| crystal | symmetry | method | energy above the ground-state hull [meV/atom] | atomization energy per atom [eV/atom] | crystallographic density D<sub>x</sub> [g/cm^3] | E<sub>form</sub> (SOC) [eV/atom] |
|---|---|---|---|---|---|---|
| orthorhombic NbRbTeO<sub>6</sub> | Imma, No. 74 | DFT (r2SCAN) | 0.0 | 5.00 | 4.89 | -2.052 |
| tetragonal GaCuAc<sub>2</sub>O<sub>6</sub> | P4/mmm, No. 123 | DFT (r2SCAN) | 8 | 5.69 | 9.34 | -2.606 |